compound; space group; system; theory; remark; result
Sr4O(SeO3)Se2; Pm; -; r²SCAN; signs depend on the cell's orientation; "e31 -0.32 C/m²; e32 -0.85 C/m²; e33 0.45 C/m²; e35 -0.03 C/m²"
V2RuIr5; Amm2, orthorhombic; -; r²SCAN; -; "dNN(V–Ru) 2.65 Å; dNN(V–Ir) 2.66 Å"
F-43m InAs(110) on P-4m2 InGaAs2(100) [zincblende (110)], fit 3; -; -; HSE; this method missed its lab check; "valence band lineup (InAs measured from InGaAs2) -0.04 eV; conduction band lineup (InAs measured from InGaAs2) -0.34 eV"
RhZnGe; I4/mmm, tetragonal; -; r²SCAN; -; "ħω_p 3.43 eV; vF,rms 4.03 ×10⁵ m/s; figure of merit ρ0λ 18.7 ×10⁻¹⁶ Ω m²; ωp,min 2.02 eV; largest principal value of ωp 3.95 eV; ρ × λ (best axis) 14.2 ×10⁻¹⁶ Ω m²"
KZn2(BO3)Br2; R32; -; r²SCAN; -; hole effective mass mh* in the (001) plane 1.6 m0
scandium niobate; C2/m, monoclinic; -; r²SCAN; -; volume per atom 13.7 Å^3/atom
beta-pentalithium aluminate; -; -; r²SCAN; -; enthalpy of formation -2.39 eV atom⁻¹
C10H9NO2Se; P-1; -; HSE; -; calculated band gap 3.28 eV
YAu5; P-62m, hexagonal; -; GGA-PBEsol; -; enthalpy of formation -0.43 eV atom⁻¹
SrAg2PbCl6; R-3; -1.5% uniaxial strain along [1-100]; r²SCAN; -; "total energy per atom referenced to zero strain 0.371 meV/atom; axial stress under uniaxial loading (tensile positive) -0.270 GPa"
CsRbNaBi; P-3m1, trigonal; -; HSE; -; calculated band gap 0.50 eV
Mg2Rh; Cmcm, orthorhombic; (0 1 0) surface, t_film = 13.6 Å; HSE; -; calculated band gap 0.00 eV
Ni8GaB15O32; P1, triclinic; -; r2SCAN+U; -; "shear modulus μ 115 GPa; E-modulus 290 GPa"
Pb3Mg3(TeO6)(PO4)2; P321, trigonal; -; r²SCAN; -; bulk modulus B0 77 GPa
Pt6AgSb; Fm-3m, cubic; -; r²SCAN; -; "R at λ = 450 nm 58 %; R at λ = 550 nm 61 %; R at λ = 633 nm 59 %; R at λ = 650 nm 60 %"
VRhIrGa; I-4m2, tetragonal; -; r²SCAN; -; "magnetisation μ0M 0.098 T; electron spin polarisation at εF 35 %"